Computed values

## Al30GeMnO48 (P1, #1)
PBE0 results
remark: the magnetic order is undecided
magnetic moment: 5.00 μB/formula unit

## CoO4Os (C2/m, #12)
DFT (r2SCAN) results
remark: other calculations of this phase find no net moment
magnetic moment: 2.07 μB/formula unit

## Ba2UZrO6 (Fm-3m)
DFT (r2SCAN) results
magnetic moment: 0.00 μB/formula unit

## O6SbScSr2 (Fm-3m, #225)
DFT (r2SCAN) results
magnetic moment: 0.00 μB/formula unit

## BCoNb (P-62m, #189)
DFT (r2SCAN) results
magnetic moment: 0.00 μB/formula unit

## PmPd6H (R-3)
DFT (r2SCAN) results
remark: 4f moments left out
magnetic moment: 0.00 μB/formula unit

## Bi2CaMg2Sn2Y (P4mm, #99)
DFT (r2SCAN) results
magnetic moment: 0.00 μB/formula unit

## AgCu2I4Rb (P2, #3)
r²SCAN+rVV10 results
magnetic moment: 0.00 μB/formula unit

## BaCrO5Sr2 (I4/mcm, #140)
DFT (r2SCAN) results
remark: other calculations of this phase find no net moment
magnetic moment: 2.00 μB/formula unit

## Ca2O6PuRh (P21/c, #14)
r²SCAN+U results
magnetic moment: 3.0 μB/formula unit

## F2O3Pb2V (I4mm, #107)
r²SCAN+rVV10 results
magnetic moment: 0.00 μB/formula unit

## tsumoite (bismuth monotelluride)
optB86b-vdW results
magnetic moment: 0.00 μB/formula unit

## Ca3MgN6Ta2 (C2/m, #12)
HSEsol results
magnetic moment: 0.00 μB/formula unit

## Ni2O5Sr (C2/c, #15)
DFT (r2SCAN) results
magnetic moment: 0.00 μB/formula unit

## Y20Al19B18 (P-3m1)
DFT (r2SCAN) results
magnetic moment: 0.00 μB/formula unit

## Fe4Mn3Ni (Pmmm, #47)
DFT (PBEsol) results
remark: another spin order may be lower
magnetic moment: 12.09 μB/formula unit

## Br6RaTh (P42/mcm, #132)
r²SCAN+rVV10 results
magnetic moment: 0.00 μB/formula unit

## Bi2OS2 (P4/nmm, #129)
vdW-DF-cx results
magnetic moment: 0.00 μB/formula unit

## Bi5LiO18V4 (Cm, #8)
PBE+U results
magnetic moment: 0.00 μB/formula unit

## Al2Fe3Si (P-3m1, #164)
WC results
magnetic moment: 0.00 μB/formula unit

## vanadium disulfide (VS2) (R3m, #160)
SCAN+rVV10 results
remark: other calculations of this phase find no net moment
magnetic moment: 0.98 μB/formula unit

## Zr6ZnSn (Fm-3m)
DFT (r2SCAN) results
magnetic moment: 0.00 μB/formula unit

## DyHg2 (P6/mmm)
DFT (r2SCAN) results
remark: 4f moments left out; the magnetic order is undecided
magnetic moment: 0.21 μB/formula unit

## BaRhGe (Pnma)
DFT (r2SCAN) results
magnetic moment: 0.00 μB/formula unit